DFT results

1. C15 TiFe2: r2SCAN ΔE_hull 0.0 meV/atom, E_coh 4.89 eV atom⁻¹, Fermi-level density of states 0.70 per eV per atom, γ_band 4.98 mJ/(mol K²), mass density 6.66 g/cm3
2. YIrP (P6_3/mmc): r2SCAN ΔE_hull 41 meV/atom, E_coh 6.20 eV atom⁻¹, Fermi-level density of states 0.57 per eV per atom, γ_band 3.99 mJ/(mol K²), mass density 9.15 g/cm3, ΔH_f (incl. SOC) -1.312 eV atom⁻¹
3. TaNi2Au (I-4m2): r2SCAN ΔE_hull 95 meV/atom, E_coh 5.33 eV atom⁻¹, Fermi-level density of states 0.67 per eV per atom, γ_band 6.36 mJ/(mol K²), mass density 14.97 g/cm3, ΔH_f (incl. SOC) -0.187 eV atom⁻¹
4. Y3Rh2Si4 (C2/m): r2SCAN ΔE_hull 57 meV/atom, E_coh 5.66 eV atom⁻¹, Fermi-level density of states 0.46 per eV per atom, γ_band 9.90 mJ/(mol K²), mass density 5.77 g/cm3
5. LiRhP (P4/nmm): r2SCAN ΔE_hull 82 meV/atom, E_coh 4.27 eV atom⁻¹, Fermi-level density of states 0.68 per eV per atom, γ_band 4.77 mJ/(mol K²), mass density 5.21 g/cm3
6. Y5Fe2Se2 (Cmcm): r2SCAN ΔE_hull 74 meV/atom, E_coh 4.72 eV atom⁻¹, Fermi-level density of states 0.56 per eV per atom, γ_band 11.97 mJ/(mol K²), mass density 5.63 g/cm3
7. Gd4B2N5 (C2/m): r2SCAN ΔE_hull 0.0 meV/atom, E_coh 6.37 eV atom⁻¹, Fermi-level density of states 0.08 per eV per atom, γ_band 2.2 mJ/(mol K²), mass density 8.43 g/cm3
8. Y3Ni2 (Cmmm): r2SCAN ΔE_hull 32 meV/atom, E_coh 4.61 eV atom⁻¹, Fermi-level density of states 0.82 per eV per atom, γ_band 9.65 mJ/(mol K²), mass density 5.57 g/cm3 [measured: Y3Ni2 (P41212): density 5.52 g/cm³ (X-ray density, X-ray diffraction)]